## Ba4Mg4Bi2SbAsH4 (#6)
PET-OMAD-S (machine-learned potential) results
conventional cell volume: 389.5 Å³
number of formula units Z: 1

## L21 Co2FeSi
SevenNet-l3i5 (machine-learned potential) results
conventional cell volume: 178.4 Å³
number of formula units Z: 4
volume per atom: 11.15 Å³

## rock-salt NaCl (Fm-3m)
r2SCAN meta-GGA results
remark: doubtful: the differences between the cells may be largely numerical noise or rounding
conventional cell volume: 177.1 Å³
number of formula units Z: 4
volume per atom: 22.13 Å³

## CuSe2 (Pa-3)
MACE-MPA-0 (machine-learned potential) results
conventional cell volume (12 atoms): 236.1 Å³
volume per atom: 19.67 Å³

## MgYNO (#123)
HSE06 hybrid DFT results
conventional cell volume (Z = 1): 50.25 Å³

## Ca4PTaS8 (#12)
SevenNet-l3i5 (machine-learned potential) results
conventional cell volume (Z = 2): 630.7 Å³

## Pd2AuAgSn4 (P-3m1)
r2SCAN meta-GGA results
conventional cell volume: 171.4 Å³
number of atoms in the cell: 8

## Dy2MnSi4 (Cmcm)
DFT (PBE) results
conventional cell volume: 529.2 Å³
number of formula units Z: 4
volume per atom: 18.90 Å³

## W5Nb3 (R32)
AM05 results
conventional cell volume (hexagonal axes): 396.5 Å³
number of atoms in the cell: 24
volume per atom: 16.52 Å³

## GdLuO3 (#73)
r2SCAN meta-GGA results
conventional cell volume (Z = 16): 1185 Å³
volume per atom: 14.81 Å³

## monoclinic CaSi2O5
SevenNet-l3i5 (machine-learned potential) results
conventional cell volume: 331.7 Å³
number of formula units Z: 4

## PdCuZnAl (#216)
DFT (PBEsol) results
conventional cell volume (16 atoms): 213.0 Å³

## Hf2Ta4C5 (#151)
r2SCAN meta-GGA results
conventional cell volume: 410.8 Å³
number of atoms in the cell: 33

## K3Au3H4F2 (#8)
r2SCAN meta-GGA results
conventional cell volume (24 atoms): 507.9 Å³

## Nb7Cu (#123)
r2SCAN meta-GGA results
conventional cell volume (Z = 1): 138.8 Å³

## AuMn2CoO4 (Pmmm)
MACE-MPA-0 (machine-learned potential) results
conventional cell volume: 92.17 Å³
number of formula units Z: 1

## SnGe2N4 (I-42d)
DFT (PBEsol) results
conventional cell volume (28 atoms): 346.7 Å³

## tungsten
LAK results
conventional cell volume (2 atoms): 33.00 Å³

## C12H13O9Rb (#2)
r2SCAN+rVV10 results
conventional cell volume: 637.0 Å³
number of formula units Z: 2

## GaAl4N2P3 (#119)
SG4 results
conventional cell volume: 310.8 Å³
number of atoms in the cell: 20

## D019 trititanium aluminide
MS-PBEl results
conventional cell volume (Z = 2): 133.8 Å³
volume per atom: 16.72 Å³

## Mg4Pt3 (#166)
DFT (PBEsol) results
conventional cell volume (hexagonal axes, Z = 3): 362.3 Å³
volume per atom: 17.25 Å³

## barium diselenide (#15)
DFT-LDA results
conventional cell volume: 371.9 Å³
number of atoms in the cell: 12

## Sc2GeSiO7 (#8)
r2SCAN+D3(BJ)-ATM results
conventional cell volume (22 atoms): 261.7 Å³

## LaYGeI2 (#160)
PBE+D3(BJ) results
conventional cell volume (hexagonal axes, Z = 3): 510.1 Å³

## rutile CrO2 (P42/mnm)
DFT (PBEsol) results
conventional cell volume (6 atoms): 55.81 Å³
volume per atom: 9.302 Å³

## CdZnPbGeO6 (#146)
DFT (PBEsol) results
conventional cell volume (hexagonal axes): 356.0 Å³
number of formula units Z: 3

## C20H15I2NO (#2)
r2SCAN+rVV10 results
conventional cell volume (78 atoms): 921.2 Å³
volume per atom: 11.81 Å³

## AuCu2Zn (#139)
r2SCAN+SOC results
conventional cell volume: 108.0 Å³
number of formula units Z: 2
volume per atom: 13.50 Å³

## Ta4NbMoC6 (#8)
DFT (PBEsol) results
conventional cell volume (Z = 2): 260.1 Å³
volume per atom: 10.84 Å³

## PrRhTe (#216)
r2SCAN+rVV10 results
conventional cell volume: 295.1 Å³
number of atoms in the cell: 12

## MgSn2O3 (#62)
r2SCAN meta-GGA results
conventional cell volume: 375.8 Å³
number of atoms in the cell: 24